First-principles data

ScTi2Cr3 (space group P4/mmm), +1.2% (001) biaxial strain by GGA-PBEsol (remark: doubtful) => density of states within about 0.4 eV of the Fermi level 1.269 states/eV per atom, largest spin moment on one atom 2.499 μB, energy relative to the unstrained cell 2.527 meV/atom, mean in-plane stress, positive in tension 2.534 GPa
monoclinic NbAs2(001)/palmierite-type Ba3P2O8(0001) by r2SCAN+rVV10 => shortest distance across 2.27 Å, interface dipole 3.73 eV
C13H16N2O2S (space group P-1) by r2SCAN+rVV10 shifted to the HSE06 gap => refractive index at long wavelengths 1.82, electronic permittivity 3.31, refractive index at 589 nm 1.90, birefringence at long wavelengths 0.461, birefringence at 589 nm 0.577, Abbe number 12
Rb3TlBe2F8 (space group P-3m1) by r2SCAN0 => calculated band gap 7.20 eV
amorphous Se53Ag24Sb13Si10 by r2SCAN+rVV10 (remark: a learned potential made the glass) => density 5.58 g/cm³
La2Ag2GeSi (space group P-6m2) by HSE => calculated band gap 0.00 eV
Y3CoO6 (space group Cmc21) by r2SCAN+U => density 5.28 g/cm³
C12H13NO4 (space group P-1) by r2SCAN+rVV10 => hole mass (along a) 1.4 m_e, hole mass (at 18° from [10−1]) 16 m_e
Cs3Pu2Br7 (space group Cmmm) by r2SCAN+rVV10 => sizes of spin moments (with spin-orbit coupling, Pu) 5.22 μB, net spin moment (with spin-orbit coupling) 11.68 μB per formula unit
Nb2VTe4 (space group C2/m) by r²SCAN => plasma frequency 1.43 eV, rms Fermi velocity 2.12 ×10⁵ m/s, resistivity times mean free path 56.1 ×10⁻¹⁶ Ω m², lowest plasma frequency 0.91 eV, highest plasma frequency 1.93 eV, resistivity times mean free path along best axis 34.9 ×10⁻¹⁶ Ω m²
Sr3Co2O5Cl2 (space group Imm2) by r2SCAN+U and HSE06 => static permittivity 19.9
SrSeO3 (space group P21/c), sodium at the strontium position by r2SCAN+rVV10 with HSE06 band edges (remark: further charges may be stable) => transition level above valence band (0/-1) 1.01 eV, transition level below conduction band (0/-1) 4.87 eV
SrBi2Te4 (space group R-3m) by r2SCAN+rVV10 => calculated band gap 0.91 eV
CaLa5Mg6 (space group Cmmm) by r²SCAN => shear modulus 18.3 GPa, Young's modulus 46.0 GPa, Poisson ratio 0.26, density 3.86 g/cm³, hydrostatic bulk modulus 31.4 GPa, universal anisotropy index 3.2
Hf4N2AsSb (space group P-6m2) by HSE => volume 16.0 Å³ per atom
Cs3PaCl8 (space group I-42m) by r2SCAN+rVV10 shifted to the HSE06 gap => onset of direct absorption at 1 per μm 3.20 eV, calculated onset above band gap 0.07 eV, onset of direct absorption at 10 per μm 3.72 eV, direct absorption at 589 nm 0.00 per μm, efficiency of an ideal solar cell 0.5 μm thick by direct absorption 2.9 %
double perovskite Sr2TmRuO6 by r²SCAN => mean Bader charge (Sr) 1.62 e, mean Bader charge (Tm) 2.15 e, mean Bader charge (Ru) 2.15 e, mean Bader charge (O) -1.26 e
WP2 (space group I4/mcm) by r²SCAN => density 9.333 g/cm³, mean distance to the nearest neighbour 2.339 Å, lattice constant a 5.562 Å, lattice constant c 5.654 Å, mean distance from the P site to its 5 nearest neighbours 2.499 Å [experiment: WP2 (phase not stated): density = 9.17 g/cm³ (X-ray)]
Tl3Pu2ZrTe6 (space group C2/m) by r2SCAN+rVV10 => energy above hull 12 meV/atom, cohesive energy 3.91 eV/atom, density 8.00 g/cm³, formation energy with spin-orbit coupling -0.901 eV/atom
BeCdGe2As4 (space group I-4) by r²SCAN => density 5.24 g/cm³, energy above competing phases 39 meV/atom, cohesive energy 3.17 eV/atom
NpAl2 (space group Fd-3m) by r²SCAN => permittivity at 633 nm (ε1) -3.3, permittivity at 633 nm (ε2) 24
Nb5WMn4(101) surface (space group P4/mmm), thickness t = 6.0 Å by r²SCAN => calculated band gap 0.00 eV
BaPr2ZnO5 (space group I4/mcm) by r²SCAN => elastic constant (C11) 206 GPa, elastic constant (C12) 92.0 GPa, elastic constant (C13) 76.0 GPa, elastic constant (C33) 227 GPa, elastic constant (C44) 66.4 GPa, elastic constant (C66) 70.1 GPa
Cu2CdGeSe2S2 (space group Fmm2), holes by r2SCAN + spin-orbit coupling (remark: The undoped crystal's own electrons and holes change the coefficient by 10 μV/K or more up to 10¹⁸ per cm³ at 600 K and up to 10¹⁹ at 900 K, and the second set's often at heavier doping and lower temperature too. Those values, of which some even have their sign reversed, hang on the gap, and on giving electrons and holes the same relaxation time. r2SCAN usually makes a gap too narrow. HSE06 gives these bands a gap of 1.19 eV) => Seebeck coefficient at 600 K (doping 1e+18 per cm³) 358 μV/K, Seebeck coefficient at 600 K (doping 1e+19 per cm³) 491 μV/K, Seebeck coefficient at 600 K (doping 1e+20 per cm³) 304 μV/K, Seebeck coefficient at 600 K (doping 1e+21 per cm³) 139 μV/K
A-type Dy2O3 by r²SCAN => Frohlich binding (hole) 186 meV, Frohlich binding (electron) 157 meV
PuCu2P2 (space group P-3m1) by HSE => calculated band gap 0.00 eV
K3YF7 (space group Cm) by r²SCAN => nearest neighbours (Y–F) 2.18 Å, nearest neighbours (K–F) 2.59 Å
Ta2NbMn3 (space group P-3m1) by r²SCAN => calculated band gap 0.00 eV
In2HfBr2I4 (space group C2/m) by GGA-PBEsol => volume 35.5 Å³ per atom
Mg3ZnSe4 (space group P-43m) by r2SCAN+rVV10 => isochoric specific heat at 298 K 0.406 J/(g K)
K2(H6TeO6)(NO3)2·2H2O (space group P21/c) by r²SCAN => quadrupole coupling size (N) 0.209 MHz, highest NQR line (N) 0.177 MHz, field gradient Vzz (Te) 3.43 ×10²¹ V/m², field gradient's asymmetry (Te) 0.47
half-Heusler ScPdSb, holes by HSE06 + spin-orbit coupling => highest power factor over relaxation time (with a coefficient of at least 100 microvolt per K, 600 K) 18 ×10¹⁰ W/(m K² s), highest power factor over relaxation time (with a coefficient of at least 100 microvolt per K, 900 K) 36 ×10¹⁰ W/(m K² s)